{"formula": "amorphous Sb48Ge16Te36", "xc": "r2SCAN+rVV10", "remark": "a learned potential made the glass; this method failed its lab check; its conductivities tend to be low", "AF thermal conductivity at 300 K [W/m·K]": 0.146, "thermal diffusivity κ/(ρc) at 300 K [mm²/s]": 0.120}
{"formula": "Sc-Ni-Sn compound ScNi6Sn6", "sg": "P6/mmm, hexagonal", "xc": "r2SCAN meta-GGA", "imaginary part of the interband dielectric function at 0.5 eV": 73, "imaginary part of the interband dielectric function at 0.75 eV": 31, "imaginary part of the interband dielectric function at 1 eV": 26, "imaginary part of the interband dielectric function at 1.25 eV": 25, "imaginary part of the interband dielectric function at 1.5 eV": 25, "imaginary part of the interband dielectric function at 2 eV": 22}